| crystal | space group | method | remark | result |
|---|---|---|---|---|
| Hf₀.₅₇Sc₀.₄₃O₁.₇₈₅ glass | - | r2SCAN+rVV10 | a learned potential made the glass | phonon entropy Sph (T = 300 K) 2.31 k_B per atom; ZPE 68.1 meV atom⁻¹ |
| orthorhombic PdPtZn | Cmcm, no. 63 | r²SCAN | - | energy above the ground-state hull 7 meV atom⁻¹; cohesive energy 4.21 eV atom⁻¹; N(EF) 0.41 per eV per atom; bare Sommerfeld coefficient 2.88 mJ/(mol K²); density 14.15 g/cm^3; ΔHf (incl. SOC) -0.441 eV atom⁻¹ |
| tetragonal LiTa₂Ru₃ | P4/mmm, no. 123 | r²SCAN | - | energy above the ground-state hull 0.0 meV atom⁻¹; cohesive energy 6.42 eV atom⁻¹; N(EF) 0.26 per eV per atom; bare Sommerfeld coefficient 3.66 mJ/(mol K²); density 12.68 g/cm^3; ΔHf (incl. SOC) -0.359 eV atom⁻¹ |
| MgAl | Pmma | r²SCAN | - | energy above the ground-state hull 36 meV atom⁻¹; cohesive energy 2.63 eV atom⁻¹; N(EF) 0.35 per eV per atom; bare Sommerfeld coefficient 1.64 mJ/(mol K²); density 2.26 g/cm^3 |
| CaAuIn2 | Cmcm | r²SCAN | - | energy above the ground-state hull 0.0 meV atom⁻¹; cohesive energy 3.21 eV atom⁻¹; N(EF) 0.27 per eV per atom; bare Sommerfeld coefficient 2.52 mJ/(mol K²); density 8.20 g/cm^3; ΔHf (incl. SOC) -0.654 eV atom⁻¹ |
| orthorhombic In₂SnSiP₄ | Fmm2, no. 42 | r²SCAN | - | phonon entropy at 50 K 33.6 J/(mol K); phonon entropy at 100 K 87.2 J/(mol K); phonon entropy at 200 K 178.4 J/(mol K); phonon entropy at 298 K 245.6 J/(mol K); phonon entropy at 600 K 376.0 J/(mol K); phonon entropy at 1000 K 476.0 J/(mol K) |
| orthorhombic MnPt₅ | Cmmm, no. 65 | r²SCAN | - | phonon entropy at 50 K 27.0 J/(mol K); phonon entropy at 100 K 85.8 J/(mol K); phonon entropy at 200 K 173.4 J/(mol K); phonon entropy at 298 K 229.8 J/(mol K); phonon entropy at 600 K 332.4 J/(mol K); phonon entropy at 1000 K 408.6 J/(mol K) |
| orthorhombic TiVCo | Amm2, no. 38 | r²SCAN | - | energy above the ground-state hull 91 meV atom⁻¹; cohesive energy 4.88 eV atom⁻¹; N(EF) 0.79 per eV per atom; bare Sommerfeld coefficient 5.58 mJ/(mol K²); density 6.59 g/cm^3 |
| D022 TaAl₃ | I4/mmm, no. 139 | r²SCAN | - | phonon entropy at 50 K 4.0 J/(mol K); phonon entropy at 100 K 20.8 J/(mol K); phonon entropy at 200 K 61.2 J/(mol K); phonon entropy at 298 K 93.6 J/(mol K); phonon entropy at 600 K 158.4 J/(mol K); phonon entropy at 1000 K 208.4 J/(mol K) |
| tetragonal RuRh₂In₄ | I4/mmm, no. 139 | r²SCAN | - | energy above the ground-state hull 28 meV atom⁻¹; cohesive energy 4.19 eV atom⁻¹; N(EF) 0.43 per eV per atom; bare Sommerfeld coefficient 7.14 mJ/(mol K²); density 9.88 g/cm^3 |
| tetragonal VNi₅Al₄ | P4/mmm, no. 123 | r²SCAN | - | energy above the ground-state hull 22 meV atom⁻¹; cohesive energy 4.79 eV atom⁻¹; N(EF) 0.53 per eV per atom; bare Sommerfeld coefficient 12.4 mJ/(mol K²); density 6.34 g/cm^3 |
| ScNi | Pm-3m | PET-OMAD-S (machine-learned potential) | - | direction-averaged CLTE at 300 K 13.11 10⁻⁶/K; average Grüneisen parameter at 300 K 1.689; isobaric heat capacity at 300 K 48.14 J/(mol K); 298.15 K entropy 68.56 J/(mol K) |